Calculations on SrMnAl11 [C2/m] with r²SCAN yield a states at the Fermi level of 0.39 per eV per atom.
With r²SCAN, we obtain for InPd₁₄Sc [P4/mmm, #123] a states at the Fermi level of 0.96 per eV per atom.
Calculations on In₉Co₂La [P6/mmm, #191] with r²SCAN yield a states at the Fermi level of 0.39 per eV per atom.
With r²SCAN, we obtain for Ga₃Ir₂Hf₃ [P6̄2m, #189] a states at the Fermi level of 0.34 per eV per atom.
With r²SCAN, we obtain for ScPSe [P4/nmm, #129] a states at the Fermi level of 0.29 per eV per atom.
Calculations on Ga₆PdMg [C2/m, #12] with r²SCAN yield a states at the Fermi level of 0.30 per eV per atom.
Calculations on Co₃Nb₂Si Laves phase with r²SCAN yield a states at the Fermi level of 0.97 per eV per atom.
Calculations on ZnAgPd₂Sc₄ [R3̄m, #166] with r²SCAN yield a states at the Fermi level of 0.63 per eV per atom.